First-principles data

Compound  Symmetry  Case  Theory  Remark  Pair interaction energy (negative = attractive) [eV]
ReSi₅N₈  P1  middle pair  WC  doubtful: it includes the strain energy of another functional's geometry  -1.102
Ca₉Mg₉Pd₁₆Au₂Si₁₈  P1  middle pair  r²SCAN  doubtful  0.026
CdIn₅Al₂Sb₈  I4̄  far pair  MS1  doubtful: it includes the strain energy of another functional's geometry  0.102
In₇SnAs₅Sb  P1  close pair  r²SCAN  doubtful  -0.186